Crystal	Space group	Theory	Result
β-tin(II) tungstate	-	r2SCAN meta-GGA	mean Bader basin volume (Sn) 21.7 Å³; mean Bader basin volume (W) 11.6 Å³; mean Bader basin volume (O) 16.6 Å³
LaMoO4F	P21/c	r2SCAN meta-GGA	mean Bader basin volume (La) 18.0 Å³; mean Bader basin volume (Mo) 10.6 Å³; mean Bader basin volume (O) 16.7 Å³; mean Bader basin volume (F) 15.6 Å³
triclinic C4H12F2Ga2N2O8P2	P-1	r2SCAN+rVV10	mean Bader basin volume (N) 9.8 Å³; mean Bader basin volume (H) 4.3 Å³; mean Bader basin volume (Ga) 7.7 Å³; mean Bader basin volume (C) 7.5 Å³; mean Bader basin volume (P) 2.7 Å³; mean Bader basin volume (O) 14.6 Å³
orthorhombic Nb-Au-Zn-Ga compound NbAuZnGa	Pmmm	r2SCAN meta-GGA	mean Bader basin volume (Nb) 15.0 Å³; mean Bader basin volume (Au) 21.0 Å³; mean Bader basin volume (Zn) 13.1 Å³; mean Bader basin volume (Ga) 15.0 Å³
trigonal Rb2SeF6	P-3m1	r2SCAN meta-GGA	mean Bader basin volume (Rb) 24.3 Å³; mean Bader basin volume (Se) 9.5 Å³; mean Bader basin volume (F) 15.1 Å³
tetragonal Y-Zr-Co compound YZr4Co5	P4/mmm	r2SCAN meta-GGA	mean Bader basin volume (Y) 15.6 Å³; mean Bader basin volume (Zr) 14.4 Å³; mean Bader basin volume (Co) 19.5 Å³
orthorhombic LaScNi2Si4 (lanthanum scandium nickel silicide)	Amm2	r2SCAN meta-GGA	mean Bader basin volume (La) 19.8 Å³; mean Bader basin volume (Sc) 11.7 Å³; mean Bader basin volume (Ni) 15.0 Å³; mean Bader basin volume (Si) 17.4 Å³
KAgF3	Pnma	r2SCAN meta-GGA	mean Bader basin volume (K) 19.4 Å³; mean Bader basin volume (Ag) 14.9 Å³; mean Bader basin volume (F) 15.4 Å³